DFT results

LiSrLaTeO6 (space group F-43m) / r²SCAN shifted to the HSE06 gap / direct absorption edge (α = 10 μm⁻¹) 5.85 eV / α_dir(589 nm) 0.00 per μm / maximum theoretical PV efficiency for a 0.5-micrometer-thick absorber (direct absorption only) 0.0 %
Sr4Al6O12(SO4) (space group I-43m) / r²SCAN shifted to the HSE06 gap / direct absorption edge (α = 10 μm⁻¹) 7.73 eV / α_dir(589 nm) 0.00 per μm / maximum theoretical PV efficiency for a 0.5-micrometer-thick absorber (direct absorption only) 0.0 %
NpP2O7 (space group Pa-3) / r²SCAN shifted to the HSE06 gap / direct absorption edge (α = 10 μm⁻¹) 5.81 eV / α_dir(589 nm) 0.00 per μm / maximum theoretical PV efficiency for a 0.5-micrometer-thick absorber (direct absorption only) 0.1 %
C12H7FeNO3S3 (space group P21) / r²SCAN+rVV10 shifted to the HSE06 gap / direct absorption edge (α = 10 μm⁻¹) 1.75 eV / maximum theoretical PV efficiency for a 0.5-micrometer-thick absorber (direct absorption only) 21.4 %